W3VS6Se2 (P3m1) by r2SCAN+D3(BJ)-ATM (remark: another spin order may be lower) -> magnetic moment 0.97 μB per formula unit
PdCo (R-3m) by LDA -> total spin moment 2.09 μB per formula unit
Ni2TeS2 (P1) by r2SCAN+rVV10 (remark: the magnetic order is undecided) -> magnetic moment per formula unit 0.37 μB
InCu3O3 (P-1) by r2SCAN -> total magnetization per formula unit 0.00 μ_B